GeO2 [No. 164]
functional: r²SCAN+D3(BJ)
cell volume: 32.56 Å³
number of atoms in the cell: 3

Ti2TaAl5 [Pmm2]
functional: r2SCAN
cell volume (Z = 1): 127.2 Å³
volume per atom: 15.90 Å³

AgNaRb2Te4Ti [No. 21]
functional: LAK
cell volume V (18 atoms): 699.7 Å³

BaPt2Li4 [I4/mmm]
functional: MACE-MPA-0 (machine-learned potential)
cell volume (14 atoms): 250.5 Å³

GeO6Si2 [No. 21]
functional: PBEsol
conventional cell volume (Z = 2): 263.8 Å³

ScGe3 [Cmcm]
functional: r²SCAN+rVV10
unit cell volume (Z = 4): 292.3 Å³
volume per atom: 18.27 Å³

F3Ir [No. 167]
functional: r2SCAN
cell volume V (hexagonal axes, Z = 6): 290.1 Å³
volume per atom: 12.09 Å³

BaRuSi [No. 129]
functional: r2SCAN
volume of the unit cell (Z = 2): 179.0 Å³

Bi2MgSn [No. 122]
functional: PET-OMAD-S (machine-learned potential)
unit cell volume: 596.7 Å³
number of formula units Z: 4

Ag4GeSiTe6 [No. 8]
functional: SevenNet-l3i5 (machine-learned potential)
unit cell volume: 762.2 Å³
number of formula units Z: 2
volume per atom: 31.76 Å³

Bi2LaSi [No. 123]
functional: PET-OMat-S (machine-learned potential)
conventional cell volume (Z = 1): 112.2 Å³
volume per atom: 28.06 Å³

Ag2Al7 [No. 162]
functional: PBEsol
unit-cell volume: 146.7 Å³
number of atoms in the cell: 9
volume per atom: 16.30 Å³

BiCl6LiRb2 [No. 225]
functional: MACE-MPA-0 (machine-learned potential)
unit cell volume (Z = 4): 1197 Å³
volume per atom: 29.93 Å³

CaMnSn [P4/nmm]
functional: r²SCAN+rVV10
volume of the unit cell (6 atoms): 148.7 Å³

AlLiO6Sn2 [No. 25]
functional: SevenNet-l3i5 (machine-learned potential)
volume of the conventional unit cell: 125.9 Å³
number of atoms in the cell: 10

Be3Al2Si6O18 [P6/mcc]
functional: r2SCAN
unit cell volume (Z = 2): 677.4 Å³

CdPbS2 [No. 166]
functional: revPBE
unit cell volume (hexagonal axes): 294.4 Å³
number of atoms in the cell: 12

B2HfNb [No. 31]
functional: PET-OMAD-S (machine-learned potential)
unit cell volume: 95.24 Å³
number of atoms in the cell: 8

H4SeTm2 [No. 166]
functional: r2SCAN
cell volume (hexagonal axes, Z = 3): 247.8 Å³

Fe2O4Yb [No. 166]
functional: rev-vdW-DF2
conventional cell volume (hexagonal axes, 21 atoms): 251.6 Å³
volume per atom: 11.98 Å³

Mg5Se4Te [No. 71]
functional: r²SCAN+D3(BJ)
volume of the unit cell: 424.3 Å³
number of formula units Z: 2

BiInS2 [P21/m]
functional: optB86b-vdW
unit cell volume (8 atoms): 209.7 Å³

CrFeNi2 [No. 123]
functional: r2SCAN
unit cell volume (4 atoms): 45.68 Å³
volume per atom: 11.42 Å³

GaLiSiTe4 [No. 82]
functional: r²SCAN+rVV10
unit-cell volume (Z = 2): 425.0 Å³